Calculated properties

Calculations on Cu3Sn(001) [Pmmn] deposited on tellurium trioxide (11-20) [R-3c] with r²SCAN+rVV10 with HSE06 band edges (remark: this method failed a lab check: a barrier's change between two metals on one substrate) yield an electron barrier of -0.19 eV and a hole barrier of 3.34 eV.
With r²SCAN with HSE06 band edges, we obtain for a film of lanthanum disilicide on N-terminated diamond(110) (remark: this method failed its lab check) an electron barrier of 2.26 eV and a hole barrier of 3.04 eV.
Calculations on amorphous Al0.7Ti0.3O1.65 on monolayer WS2 with r²SCAN with hybrid band edges (remark: a learned potential made the glass; this method failed its lab check) yield an electron barrier of 0.918 eV and a hole barrier of 3.051 eV.
Calculations on gold(111) [Fm-3m] deposited on aluminum antimonide (111)B [F-43m] with r²SCAN+rVV10 with HSE06 band edges (remark: this method failed a lab check: a barrier's change between two metals on one substrate) yield an electron barrier of 1.16 eV and a hole barrier of 0.390 eV. Experimentally, Au on AlSb has a Schottky barrier for electrons of 1.08 eV (n-type) and a Schottky barrier for holes of 0.55 eV (300 K).
Calculations on platinum diselenide (0001) [P-3m1] deposited on silver indium oxide (01-12) [R-3m] with r²SCAN+rVV10 with HSE06 band edges (remark: this method failed a lab check: a barrier's change between two metals on one substrate) yield an electron barrier of 0.448 eV and a hole barrier of 1.17 eV.
With r²SCAN with HSE06 band edges, we obtain for a film of zirconium monosilicide on zinc telluride (001) (remark: this method failed a lab check: a barrier's change between two contacts on one III–V crystal; this method failed a lab check: a barrier's change between two nitrides or other such compounds on Si or Ge) an electron barrier of 1.34 eV and a hole barrier of 0.62 eV.
Calculations on lutetium(10-10) [P6_3/mmc] deposited on tin sesquisulfide (001) [Pnma] with r²SCAN+rVV10 with HSE06 band edges (remark: this method failed a lab check: a barrier's change between two metals on one substrate) yield an electron barrier of 0.10 eV and a hole barrier of 1.12 eV.
Calculations on vanadium nitride (100) [Fm-3m] deposited on zirconia(110) [Fm-3m] with r²SCAN+rVV10 with HSE06 band edges (remark: this method failed a lab check: a barrier's change between two metals on one substrate) yield an electron barrier of 1.22 eV and a hole barrier of 3.78 eV.